r²SCAN run on TiNb5Al2C4 in P-3m1, neutral niobium-on-titanium antisite defect, 48 atoms per supercell finished: mean density of states in a window of roughly ±0.4 eV centred on E_F = 0.277 states/eV per atom
r²SCAN+U shifted to the HSE06 gap run on La2CoFeO6 in Fm-3m finished: long-wavelength limit of the optical refractive index n_∞ = 2.37, electronic dielectric constant = 5.60, index of refraction at 589 nm = 2.47, reciprocal dispersive power = 17, optical absorption edge at 1 μm⁻¹ (direct transitions only) = 3.99 eV, theoretical absorption onset relative to the band gap = 0.17 eV
r²SCAN run on Sc3AuC in P-6 finished: Fermi-level density of states = 0.90 per eV per atom
r²SCAN run on Mn3Ir9B4 in R3m finished: volume = 12.4 Å³/atom
r²SCAN + SOC run on Hf2MoO4(PO4)2 in Pbcn finished: hole-band spin splitting = 0.00 meV, spin-splitting coefficient α_VB = 0.00 eV Å, SOC-induced conduction-band spin splitting = 0.00 meV, spin-splitting parameter α of the conduction band = 0.00 eV Å
PBEsol run on Ti3Ru2Ga in P4/mmm, using the Ti3Fe2Ga cell parameters finished: lowest Γ-point phonon frequency excluding acoustic modes (imaginary reported as negative) = 124.2 cm-1
r²SCAN run on Nb2Ni2Pt in P4/mbm finished: main component V_zz of the EFG tensor at Nb = -4.50 ×10²¹ V/m², asymmetry parameter η of the Nb EFG tensor = 0.56, Nb quadrupolar coupling constant C_Q (absolute value) = 34.8 MHz, highest pure quadrupole resonance frequency of niobium = 5.65 MHz, main component V_zz of the EFG tensor at Ni = 5.02 ×10²¹ V/m², asymmetry parameter η of the Ni EFG tensor = 0.21
r²SCAN run on HfZr3N2 in P-3m1 finished: main component V_zz of the EFG tensor at Hf = -3.45 ×10²¹ V/m², asymmetry parameter η of the Hf EFG tensor = 0.00, Hf quadrupolar coupling constant C_Q (absolute value) = 281 MHz, highest pure quadrupole resonance frequency of hafnium = 60.3 MHz, main component V_zz of the EFG tensor at Zr = 0.66 ×10²¹ V/m², asymmetry parameter η of the Zr EFG tensor = 0.63
r²SCAN with HSE06 band edges run on chalcopyrite CdSiAs2 in I-42d, arsenic-on-cadmium antisite defect finished: ε(+/0) − E_v = 0.87 eV, E_c − ε(+/0) = 0.56 eV, ε(0/−) − E_v = 1.19 eV, E_c − ε(0/−) = 0.24 eV
r²SCAN + SOC run on Cs2PtBr4Cl2 in I4/mmm finished: hole-band spin splitting = 0.00 meV, spin-splitting coefficient α_VB = 0.00 eV Å, SOC-induced conduction-band spin splitting = 0.00 meV, spin-splitting parameter α of the conduction band = 0.00 eV Å
HSE06 run on Ge4S2SeTe in P21/m, (010) slab, d_slab = 9.8 Å finished: theoretical E_g (direct) = 0.866 eV
r²SCAN run on LaCrFeP2 in I-4m2 finished: ε_1 at 633 nm = 1.2, Im(ε) at 633 nm = 19
r²SCAN+rVV10 and r²SCAN run on luzonite-type InGa3As4 (remark: signs depend on the cell's orientation) finished: piezoelectric strain coefficient d14 = -3.4 pC/N
r²SCAN+SOC run on Sr2Ir2Sn in C2/c, (100) surface, 9.9 Å film finished: mean density of states in a window of roughly ±0.2 eV centred on E_F = 0.804 states/eV per atom
r²SCAN + SOC run on BaCdAsF in P4/nmm finished: undoped electrical conductivity over relaxation time along the a axis at 600 K = 5.6e-05 ×10¹⁸ per Ω m s, undoped electrical conductivity over relaxation time along the a axis at 900 K = 0.0054 ×10¹⁸ per Ω m s, σ_c/τ (undoped, 600 K) = 3.9e-06 ×10¹⁸ per Ω m s, σ_c/τ (undoped, 900 K) = 0.00031 ×10¹⁸ per Ω m s
r²SCAN run on Sr2AmO4 in Pbam finished: n(Am 6d) per atom summed over filled states = 1.4, band center ε_6d − E_VBM of occupied Am states = -3.46 eV, n(Am 5f) per atom summed over filled states = 5.9, band center ε_5f − E_VBM of occupied Am states = -1.16 eV, n(O 2p) per atom summed over filled states = 5.0, band center ε_2p − E_VBM of occupied O states = -2.78 eV